DFT results

When Al2AsSb [P-4m2] (-0.75% biaxial strain in the (001) plane) is calculated with PET-OMat-S (machine-learned potential), the volume is 27 Å^3/atom.